Calculated properties

## HfSn4O10 [No. 51]
r²SCAN results
density ρ: 7.39 g/cm3
decomposition energy ΔE_d (compound minus competing phases): 10 meV/atom
E_coh: 5.43 eV atom⁻¹

## GeTa2O6 [No. 15]
r²SCAN+rVV10 results
density ρ: 7.87 g/cm3
decomposition energy ΔE_d (compound minus competing phases): 25 meV/atom
E_coh: 6.93 eV atom⁻¹

## ordered CoGe1.5Si0.5 [No. 39]
r²SCAN results
density ρ: 7.384 g/cm3
mean nearest-neighbour distance: 2.402 Å
unit-cell edge length a: 5.527 Å
cell length b: 10.74 Å
unit cell dimension c: 5.514 Å
average Co-site bond length (9 nearest neighbors): 2.430 Å

## Hg4CdSSe4 [No. 44]
r²SCAN results
density ρ: 7.283 g/cm3
mean nearest-neighbour distance: 2.625 Å
unit-cell edge length a: 4.338 Å
cell length b: 21.69 Å
unit cell dimension c: 6.121 Å
average Hg-site bond length (4 nearest neighbors): 2.665 Å